r²SCAN gives MnP-type AsFe (remark: metallic, and in good metals electrons carry most of the heat) a bulk modulus divided by modulus of rigidity of 1.08, a longitudinal speed of sound of 5.22 km/s, a vt of 3.36 km/s, a mean sound velocity vm of 3.68 km/s, a characteristic Debye temperature Θ of 455 K and a lower limit of lattice thermal conductivity of 1.1 W m⁻¹ K⁻¹. r²SCAN gives HoPt3 (Pm-3m) (remark: metallic, and in good metals electrons carry most of the heat) a bulk modulus divided by modulus of rigidity of 2.42, a longitudinal speed of sound of 4.04 km/s, a vt of 2.09 km/s, a mean sound velocity vm of 2.34 km/s, a characteristic Debye temperature Θ of 271 K and a lower limit of lattice thermal conductivity of 0.69 W m⁻¹ K⁻¹. r²SCAN predicts that Cu2Fe3O8Se2Sr4 (I4/mmm) (remark: metallic, and in good metals electrons carry most of the heat) has a bulk modulus divided by modulus of rigidity of 1.78, a longitudinal speed of sound of 5.18 km/s, a vt of 2.93 km/s, a mean sound velocity vm of 3.26 km/s, a characteristic Debye temperature Θ of 399 K and a lower limit of lattice thermal conductivity of 1.0 W m⁻¹ K⁻¹. r²SCAN predicts that YbC6 (P63/mmc) (remark: metallic, and in good metals electrons carry most of the heat) has a bulk modulus divided by modulus of rigidity of 1.52, a longitudinal speed of sound of 7.66 km/s, a vt of 4.53 km/s, a mean sound velocity vm of 5.02 km/s, a characteristic Debye temperature Θ of 690 K and a lower limit of lattice thermal conductivity of 2.0 W m⁻¹ K⁻¹.